## YGa2AlN4 (space group I-4)
PBEsol results
lowest optical phonon at the zone centre (negative if imaginary): 185.8 cm⁻¹
mean electronic relative permittivity: 6.215
long-wavelength refractive index (mean over directions): 2.493
birefringence (extraordinary less ordinary index): 0.025